Simulation summary

According to r2SCAN+rVV10, CaB₂TiO₆ in R-3c has a calculated smallest direct gap of 3.664 eV. According to r²SCAN, CsMnH₃ in P6₃/mmc has an energy above hull of 11 meV/atom, a cohesive energy of 2.37 eV/atom and a density of 3.49 g/cm³. At the HISS+SOC level, the (101) surface of Ba4SnP in P4/mmm (4.6 Å film) shows a calculated band gap of 0.0 eV. According to HSE, Ag₇Tl in Fm-3m has a calculated band gap of 0.0 eV. At the r2SCAN-L level, CrPd₆Au₂ in C2/m shows a density of states within about 0.2 eV of the Fermi level of 1.122 states/eV per atom, a spin polarisation near the Fermi level of 39.03 % and a largest spin moment on one atom of 3.243 μB. At the r²SCAN level, HoPd2Si2 in I4/mmm shows a shear modulus of 58.0 GPa, a Young's modulus of 153 GPa, a Poisson ratio of 0.32, a density of 8.58 g/cm³, a hydrostatic bulk modulus of 143 GPa and a universal anisotropy index of 0.30. At the r2SCAN with HSE06 band edges level, the Ba vacancy (V_Ba) in BaTe₄O₉ in C2/c (in the growth environment that most promotes this defect) (remark: further charges may be stable) shows a formation energy with Fermi level at valence band top (charge 0) of 3.14 eV and a formation energy with Fermi level at valence band top (charge -2) of 5.34 eV. According to r2SCAN+rVV10, RbTl₂CdBr₅ in I4/mcm has a field gradient Vzz (Rb) of -0.019 ×10²¹ V/m², a field gradient's asymmetry (Rb) of 0.00, a quadrupole coupling size (Rb) of 0.062 MHz, a highest NQR line (Rb) of 0.031 MHz, a field gradient Vzz (Tl) of -9.35 ×10²¹ V/m² and a field gradient's asymmetry (Tl) of 0.38. According to r2SCAN+rVV10, In₂SnTe(101) surface in I-42d (top layer half a plane of In, then Te, from the bulk band edges) has a surface electron affinity of 4.5 eV. At the r²SCAN level, CuMgGe₂O₆ in C2/c shows a distance to the next valence band of its spin of 0.00 eV. According to r2SCAN+rVV10, C₇H₁₆N₂O₉ in P2₁2₁2 has an energy above hull of 110 meV/atom, a cohesive energy of 4.46 eV/atom and a density of 1.57 g/cm³. At the r²SCAN level, Nb₂Ni₉Zn in P4/mmm shows a volume of 12 Å³/atom.